crystal, symmetry, method, width of the hyperbolic region [eV], ⟨ε2^inter⟩ (800–2500 nm)
Al2GaZn2, C2/m, r²SCAN, 0.00, 80
Ca2Ir2SnZn3, Cm, r²SCAN, 0.00, 36
BaNiIrSi2, I-4m2, r²SCAN, 0.00, 28
CuNb2Pd3, P4/mmm, r²SCAN, 0.00, 56
Cu6NiSc2, C2/m, r²SCAN, 0.00, 34
F6FrZn2, P-31m, r²SCAN, 0.20, 2.1
CaNi3Sn2, P6_3/mmc, r²SCAN, 0.00, 19
Cu4Ga2Sc3, C2/m, r²SCAN, 0.00, 40
AlMg14Zn, Amm2, r²SCAN, 0.00, 85
NbFe9Al2, P4/mmm, r²SCAN, 0.00, 51
Au6Ca2Ga, P-3m1, r²SCAN, 0.00, 45
In3Pt2Y2, C2/m, r²SCAN, 0.00, 37